Simulation summary

formula & space group & case & method & remark & result \\
\hline
AgMnO4 & No. 14 & vacancy on the silver sublattice & HSE06 & - & transition level above valence band (0/-1) 0.18 eV; transition level below conduction band (0/-1) 1.26 eV \\
Al2Sn(BO3)2F2 & No. 141 & nitrogen substitutional on oxygen, site 16h at 0 0.01 0.88 & r2SCAN with HSE06 band edges & further charges may be stable & transition level above valence band (0/-1) 2.17 eV; transition level below conduction band (0/-1) 3.16 eV \\
argyrodite (Ag8GeS6) & - & vacancy on the silver sublattice, site 4a at 0.01 0.02 0 & r2SCAN with HSE06 band edges & - & transition level above valence band (0/-1) 0.06 eV; transition level below conduction band (0/-1) 1.48 eV \\
Ga8SbAs7 & No. 216 & interstitial antimony & r2SCAN with HSE06 band edges & - & transition level above valence band (+1/0) 0.01 eV; transition level below conduction band (+1/0) 0.90 eV \\
BaDy2PdO5 & P4/mbm & K on Ba's site & r2SCAN with HSE06 band edges & further charges may be stable; 4f levels left out & transition level above valence band (0/-1) 0.63 eV; transition level below conduction band (0/-1) 3.26 eV \\
rhombohedral SbI3 & - & interstitial hydrogen & HSE06 & - & transition level above valence band (+1/-1) 1.31 eV; transition level below conduction band (+1/-1) 1.30 eV \\
AuGaS2 & Cc & Au vacancy & r2SCAN with HSE06 band edges & - & transition level above valence band (0/-1) 0.07 eV; transition level below conduction band (0/-1) 2.07 eV \\
α-SnS & No. 62 & tin on the sulfur site & r2SCAN+rVV10 with HSE06 band edges & further charges may be stable & transition level above valence band (-1/-2) 0.80 eV; transition level below conduction band (-1/-2) 0.38 eV \\
coesite (SiO2) & - & aluminum substitutional on silicon, site 8f at 0.22 0.41 0.46 & DD-RSH-CAM & - & transition level above valence band (0/-1) 3.26 eV; transition level below conduction band (0/-1) 7.25 eV \\
HfZrO4 & No. 7 & complex formed by a lanthanum substitutional on hafnium and an aluminum substitutional on hafnium, an ordered alloy & PBE0 & the host may rearrange around Al_Hf–La_Hf(+2); the host may rearrange around Al_Hf–La_Hf(+1) & transition level above valence band (+2/+1) 0.80 eV \\
CsSbPo2 & No. 14 & interstitial cesium & r2SCAN+rVV10 with HSE06 band edges & - & transition level above valence band (+1/0) 0.74 eV; transition level below conduction band (+1/0) 0.01 eV \\
wurtz-stannite AgCd2GaS4 & - & manganese substitutional on gallium & HSE06 & - & transition level above valence band (+1/0) 0.05 eV; transition level below conduction band (+1/0) 2.17 eV; transition level above valence band (0/-1) 0.67 eV; transition level below conduction band (0/-1) 1.55 eV \\
wurtz-stannite Li2CdSiS4 & - & vacancy on the lithium sublattice & HSE06 & further charges may be stable & transition level above valence band (+1/-1) 0.94 eV; transition level below conduction band (+1/-1) 2.92 eV \\
SbP5O14 & No. 62 & tin substitutional on antimony & r2SCAN with HSE06 band edges & - & transition level above valence band (+1/0) 2.50 eV; transition level below conduction band (+1/0) 3.82 eV; transition level above valence band (0/-1) 2.77 eV; transition level below conduction band (0/-1) 3.55 eV \\
rhombohedral YOF & No. 166 & interstitial hydrogen & DD-RSH-CAM & - & transition level above valence band (+1/-1) 5.28 eV; transition level below conduction band (+1/-1) 3.26 eV \\
MgGeN2 & No. 122 & vacancy on the germanium sublattice & HSE06 & - & transition level above valence band (+1/0) 2.38 eV; transition level below conduction band (+1/0) 1.58 eV; transition level above valence band (0/-1) 2.67 eV; transition level below conduction band (0/-1) 1.29 eV; transition level above valence band (-3/-4) 3.67 eV; transition level below conduction band (-3/-4) 0.29 eV \\
CuGa3As2Te2 & No. 115 & carbon substitutional on arsenic & HSE06 & - & transition level above valence band (0/-1) 0.04 eV; transition level below conduction band (0/-1) 0.90 eV \\
InNbO4 & No. 13 & chlorine substitutional on oxygen, site 4g at 0.24 0.12 0.6 & r2SCAN with HSE06 band edges & - & transition level above valence band (+1/0) 3.91 eV \\
MgHg2S3 & No. 44 & lithium substitutional on magnesium & DD-RSH-CAM & - & transition level above valence band (+1/-1) 0.76 eV; transition level below conduction band (+1/-1) 1.20 eV \\
monoclinic HfO2 & - & complex formed by interstitial hydrogen and a sulfur substitutional on oxygen & HSE06 & S_O–H_i(+7) is lower with its parts further apart; S_O–H_i(+7) may not be converged; S_O–H_i(+5) may not be converged; a level of S_O–H_i may be missing & transition level above valence band (+7/+5) 0.81 eV; transition level below conduction band (+7/+5) 4.88 eV \\
AgZn2AlSe4 & No. 121 & silver on the zinc site & HSE06 & further charges may be stable & transition level above valence band (0/-1) 0.49 eV; transition level below conduction band (0/-1) 1.72 eV \\
Cd2B2O5 & No. 2 & carbon substitutional on oxygen, site 2i at 0.27 0.7 0.06 & r2SCAN with HSE06 band edges & - & transition level above valence band (-1/-2) 4.07 eV \\
Zn2TeSe & No. 115 & fluorine substitutional on selenium & r2SCAN+rVV10 with HSE06 band edges & - & transition level above valence band (+1/-1) 1.39 eV; transition level below conduction band (+1/-1) 0.59 eV \\
antifluorite Ca2Ge & - & interstitial lithium & HSE06 & - & transition level above valence band (+1/0) 1.01 eV; transition level below conduction band (+1/0) 0.02 eV \\